Formula, Space group, Case, Theory, Remark, Result
K3NbS4, I-43m, -, DFT (PBEsol), -, calculated energy band gap 2.14 eV
CoCu₂, P-3m1, -, DFT (PBEsol), -, orbital moment m_orb of the most strongly magnetic element 0.065 μB
HgSnZnSe₃, P3m1, -, PET-OMat-S (machine-learned potential), -, formation energy per atom -0.29 eV per atom
Ba₃MgGe₂, Ibam, evaluated at temperature T = 300 K, r2SCAN meta-GGA, -, cubic anharmonic force as a percentage of the harmonic force at classical thermal displacements 21; four-phonon share of heat-carrying phonon scattering in per cent 8; off-diagonal contribution to lattice thermal conductivity in percent 10
CuFe(NO)(CN)5, I4mm, -, r2SCAN meta-GGA, -, me* (DOS) 17 m_e; NC (300 K) 1.8e+21 cm^-3; E(next same-spin CB) − E(lowest CB) 0.24 eV; valence-band hole effective mass 40 m_e; density-of-states mass md* for holes 13 m_e; effective density of states at the valence band edge at 300 K 1.2e+21 cm^-3
GdMgGaO₄, Pnma, -, r2SCAN meta-GGA, the magnetic order is undecided, largest site-resolved magnetic moment 6.85 μB; saturation magnetic polarisation Js 0.00 T; energy gain of the FM state over the most stable alternative spin configuration 0.0 meV per magnetic atom
TaWMoMn, F-43m, -, r2SCAN meta-GGA, -, "ωp 3.28 eV; vF,rms 4.22 ×10⁵ m/s; ρ·λ 21.4 ×10⁻¹⁶ Ω m²"
Bi₂GeO₅, Cmc2₁, Bi_Ge, r2SCAN with HSE06 band edges, -, no. of unpaired electrons for defect charge +1 0.00; no. of unpaired electrons for defect charge 0 1; no. of unpaired electrons for defect charge -1 0.00
SrCa₂GeS₄, P3m1, -, DD-r2SCANH with spin-orbit coupling, -, calculated energy band gap 2.16 eV
HfSnS₄, I-4, -, DFT (PBEsol), -, hole conductivity effective mass (directional harmonic mean) 0.996 m_e; G_VRH 6.67 GPa; Hill-averaged Young's modulus 16.61 GPa; elastic stiffness constant C11 17.09 GPa; elastic stiffness constant C12 2.28 GPa
LaAsO₃, P2₁/c, -, r2SCAN shifted to the HSE06 gap, -, n(0) 2.00; electronic dielectric constant 4.01; real part of the complex refractive index at 589 nm 2.05; Δn(λ → ∞) 0.079; optical birefringence at 589 nm 0.083; reciprocal dispersive power 34
TiCo₂Pd, P4/mmm, -, r2SCAN with spin–orbit coupling, -, orbital moment of Co for c-axis magnetisation 0.066 μB; orbital moment of Pd for c-axis magnetisation -0.001 μB; orbital magnetic moment of titanium with spins along the a axis -0.013 μB; orbital magnetic moment of cobalt with spins along the a axis 0.056 μB
ScCoIrB₂, I-4m2, -, r2SCAN meta-GGA, -, "ωp 5.17 eV; vF,rms 5.66 ×10⁵ m/s; ρ·λ 10.9 ×10⁻¹⁶ Ω m²; smallest principal plasma frequency 4.50 eV; largest intraband plasma frequency 6.29 eV; resistivity × MFP along the best axis 7.72 ×10⁻¹⁶ Ω m²"
Ba₂MgZrSe₅, Cmc2₁, -, r2SCAN+rVV10, -, maximum phonon frequency 360 cm-1; zone-center wavenumber νLO of the highest longitudinal mode 360 cm-1; phonon band centre 135 cm-1; Debye temperature θD from the average phonon frequency 258 K; largest frequency gap in the phonon band structure 50 cm-1; zero-point energy correction 25.0 meV/atom
SrPtGa₄, Cmcm, -, r2SCAN meta-GGA, -, reflectance at 450 nm 63 %; reflectance at 550 nm 68 %; reflectance at 633 nm 68 %; reflectance at 650 nm 69 %
monoclinic calcium orthovanadate (100) on top of orthorhombic Gd₃GaO₆(110), -, -, r2SCAN+rVV10, -, work of separation per unit area 1.89 J/m²; minimum distance across the interface d_min 2.29 Å; potential step due to the interface dipole 1.19 eV